First-principles data

Calculations on Tl4Zn3F10 (I4/mmm) with r2SCAN yield a ΔE(VB1–VB2) of 0.00 eV.
Calculations on Ra2GaGeN (P21/m) with r2SCAN+rVV10 yield a ΔE(VB1–VB2) of 0.32 eV.
With r2SCAN, we obtain for LiAcBiH (P3m1) a ΔE(VB1–VB2) of 0.00 eV.
With r2SCAN+rVV10, we obtain for C12H25NO5 (P1) a ΔE(VB1–VB2) of 0.29 eV.